Crystal	Space group	Case	Method	Remark	Result	experiment
HfMo2/4H-SiC (0001)	-	-	r2SCAN with HSE06 band edges	this method failed its lab check	n-type Schottky barrier 0.99 eV; p-type Schottky barrier 2.15 eV	-
triclinic Ga2Se2Te	No. 1	+2.4% biaxial strain in the (001) plane	HSE06	-	calculated direct gap E_g,dir 1.967 eV	-
monoclinic Cs2MnP2Se6	No. 14	-	r2SCAN+rVV10	-	elastic modulus c11 63.3 GPa; elastic modulus c12 6.5 GPa; elastic modulus c13 6.4 GPa; elastic modulus c22 32.8 GPa; elastic modulus c23 12.6 GPa; elastic modulus c33 29.1 GPa	-
triclinic Lu2O12WY4	No. 2	-	r²SCAN	-	mean atomic volume 13 A^3/atom	-
orthorhombic Mg3Sr2Zn6	No. 65	-	r²SCAN	-	maximum ρλ over the transport axes 19.5 ×10⁻¹⁶ Ω m²	-
Fr2Li2P2S6	C2/m	-	r2SCAN+rVV10	-	energy above the convex hull 22 meV atom⁻¹; density ρ 3.56 g/cm3; formation enthalpy with spin-orbit coupling -1.040 eV/atom	-
monoclinic Al2As3K3	No. 11	Se_As center, site 2e at 0.67 0.25 0.26, in the growth that favours it most	r2SCAN+rVV10 with HSE06 band edges	-	defect formation energy at the valence band maximum (q = +1) -0.57 eV; defect formation energy at the valence band maximum (q = -1) 2.72 eV	-
orthorhombic RuSn2Y3	No. 62	-	r²SCAN	-	n(Y 4d) per atom summed over filled states 2.0; Y 4d-band center vs. E_F (occupied states) -1.77 eV; n(Ru 4d) per atom summed over filled states 7.5; Ru 4d-band center vs. E_F (occupied states) -1.79 eV; n(Sn 5s) per atom summed over filled states 1.3; Sn 5s-band center vs. E_F (occupied states) -7.48 eV	-
perovskite potassium nickel trifluoride	-	-1.5% biaxial strain in the (001) plane	r²SCAN	-	density ρ 4.122 g/cm3; avg. NN distance r_NN 2.139 Å; shortest K–X distance (X in the first shell) 2.782 Å; longest K–neighbour distance in the first coordination sphere 2.815 Å; relative change in the (001) interplanar spacing 0.877 %	unstrained KNiF3 (cubic perovskite, Pm-3m): density 3.986 g/cm³ (298 K, X-ray density)
tetragonal ordered Hf0.5Ti0.5O2	No. 109	-	GW (G0W0 from r2SCAN)	-	calculated electronic band gap 4.2 eV	Hf0.5Ti0.5O2 (orthorhombic, Pbcn): optical gap 3.42 eV (nanostructure, nanocrystalline sputtered film, allowed indirect transition, optical transmission)
A15 Mo3Os	No. 223	-	r²SCAN	-	Mo 4d projected DOS at the Fermi level (states/eV per Mo atom) 0.83; Os 5d projected DOS at the Fermi level (states/eV per Os atom) 0.85	-
trigonal Co6Ge4Pt	No. 156	-	TASK	-	net spin moment 0.6 μB per atom	-
trigonal ordered Ga0.25In0.75As	No. 164	+4.5% shear strain between [1-100] and [0001]	PBEsol	-	frequency of the lowest Γ-point optical mode (negative values denote imaginary frequencies) 39.34 cm⁻¹	-
kesterite Ag2Se4SiZn	-	-	r2SCAN shifted to the HSE06 gap	-	calculated excess of the optical onset over the energy gap 0.14 eV; direct absorption onset at α = 10 μm⁻¹ 3.16 eV; direct-transition absorption coefficient α(589 nm) 0.93 per μm; maximum theoretical PV efficiency for a 0.5-micrometer-thick absorber (direct absorption only) 19.7 %	-
monoclinic Li4Pa3S8	No. 5	-	r2SCAN shifted to the HSE06 gap	-	calculated excess of the optical onset over the energy gap 0.02 eV; direct absorption onset at α = 10 μm⁻¹ 2.50 eV; direct-transition absorption coefficient α(589 nm) 3.6 per μm; maximum theoretical PV efficiency for a 0.5-micrometer-thick absorber (direct absorption only) 21.5 %	-
tetragonal NbRh5Zn2	No. 139	-	r²SCAN	-	mean Bader basin volume V_Bader of Nb 11.9 Å³; mean Bader basin volume V_Bader of Rh 15.6 Å³; mean Bader basin volume V_Bader of Zn 10.8 Å³	-
tetragonal Ga2MnNi9	No. 123	-	r²SCAN	-	plasma frequency 4.35 eV; RMS Fermi velocity 3.77 ×10⁵ m/s; interconnect figure of merit ρλ 11.4 ×10⁻¹⁶ Ω m²; smallest intraband plasma frequency 4.05 eV; Drude plasma energy (maximum over directions) 4.50 eV; product of bulk resistivity and mean free path (ρ_0λ) along the optimal axis 10.7 ×10⁻¹⁶ Ω m²	-
AgNi(O2)2	P-1	-	r2SCAN+U	-	logarithmic volume derivative of the magnetic moment 0.22; hydrostatic bulk modulus 126 GPa	-
trigonal AsCl6PbRb	No. 149	-	r2SCAN+rVV10	-	energy above the convex hull 103 meV atom⁻¹; cohesive energy of the solid 2.98 eV/atom; density ρ 3.29 g/cm3; formation enthalpy with spin-orbit coupling -1.290 eV/atom	-
monoclinic AsPbSbZn	No. 9	on the lattice of ZnSnAsSb	PET-MAD-S 1.6 (machine-learned potential)	-	frequency of the lowest Γ-point optical mode (negative values denote imaginary frequencies) 42.65 cm⁻¹	-
HfSiO4	-	N migration by the interstitial mechanism, zircon-type, charge -3	r²SCAN	this method missed its lab check	diffusion barrier along [0 1 0] 1.64 eV	-
ScMgPd2	Fm-3m	-	r²SCAN	-	mean atomic volume 17 A^3/atom	-
K3Al2Sb3	Cmcm	-	r2SCAN+rVV10	-	electric field gradient (EFG) V_zz at aluminum nuclei -2.09 ×10²¹ V/m²; EFG asymmetry (Al) 0.56; Al NQCC (absolute value) 7.41 MHz; Al NQR frequency ν_NQR (highest line) 2.11 MHz	-
monoclinic C12H14Cl2N2O2	No. 15	-	r2SCAN+rVV10	-	average net Bader charge per C atom 0.32 e; average net Bader charge per H atom 0.14 e; average net Bader charge per O atom -1.27 e; average net Bader charge per N atom -1.31 e; average net Bader charge per Cl atom -0.29 e	-
RbSH	P21/m	electrons	r2SCAN + SOC	-	(S²σ/τ)_max at T = 300 K subject to abs(S) ≥ 100 μV/K 2.6 ×10¹⁰ W/(m K² s); (S²σ/τ)_max at T = 600 K subject to abs(S) ≥ 100 μV/K 7.4 ×10¹⁰ W/(m K² s)	-
tetragonal Br4Fr2IP	No. 107	-	r2SCAN+SOC	-	calculated electronic band gap 2.4 eV	-
hexagonal ordered BaAgSb0.5P0.5	No. 187	-	HSE06 + SOC	-	intrinsic a-axis conductivity per unit relaxation time (σ_a/τ) at T = 300 K 0.0018 ×10¹⁸ per Ω m s; intrinsic a-axis conductivity per unit relaxation time (σ_a/τ) at T = 600 K 0.20 ×10¹⁸ per Ω m s; intrinsic a-axis conductivity per unit relaxation time (σ_a/τ) at T = 900 K 1.3 ×10¹⁸ per Ω m s; intrinsic σ/τ along c at 300 K 0.00027 ×10¹⁸ per Ω m s; intrinsic σ/τ along c at 600 K 0.028 ×10¹⁸ per Ω m s; intrinsic σ/τ along c at 900 K 0.15 ×10¹⁸ per Ω m s	-
BaIn2Sn2	I4/mmm	-	r²SCAN	-	real dielectric function ε_1(633 nm) -0.59; imaginary permittivity ε″ at 633 nm 30	-
monoclinic C34H28N4	No. 12	at 6 GPa	SCC-DFTB+LJ (tight binding)	-	calculated electronic band gap 1.9 eV	-
cubic Br6MnRb2Sr	No. 225	-	r2SCAN+U+rVV10	-	energy above the convex hull 59 meV atom⁻¹; density ρ 3.76 g/cm3	-
Bi2Cd3Al2Te3	R3m	-	r2SCAN+rVV10	-	compression modulus 44 GPa	-
monoclinic C3GeSi5Sn	No. 8	-	AM05	doubtful: it includes the strain energy of another functional's geometry	mixing energy relative to Si5C3Ge2 and Si5C3Sn2 in the Imm2 structure 7.657 meV atom⁻¹	-